When B2 MgPd is calculated with r²SCAN, the Raman efficiency (strongest line) is 0 ×10⁻⁹ per cm per sr and the Raman efficiency (total) is 0 ×10⁻⁹ per cm per sr.